DFT results

Cu1 Ni1 (#166), (10$\bar{1}$1) surface plane, Cu-terminated, with Ni beneath
functional: r2SCAN
tensile surface stress averaged over directions: 1.5 N/m

ZrRu3C (Pm-3m), (110) surface, ending in half a plane of Ru over ZrRuC
functional: r2SCAN
tensile surface stress averaged over directions: 2.7 N/m

Ag1 As1 In2 Se2 (#119), (001) surface plane, terminated by a half layer of Ag, with Se beneath
functional: r2SCAN+rVV10
tensile surface stress averaged over directions: 0.2 N/m